Calculated properties

We ran r²SCAN on Sc2IrAgAl4 in Pm and found that its volume of the unit cell (Z = 1) is 140.2 Å³.
When RhPt₆Ag₃ in P3m1, No. 156 is calculated with MACE-MPA-0 (machine-learned potential), the volume of the unit cell (Z = 1) is 161.3 Å³.
We ran PBEsol on TiAuNiAl in F-43m, No. 216 and found that its volume of the unit cell (Z = 4) is 230.2 Å³.
When Gd2TaO5 in P63/mmc is calculated with r²SCAN, the volume of the unit cell is 247.2 Å³ and the number of atoms in the cell is 16.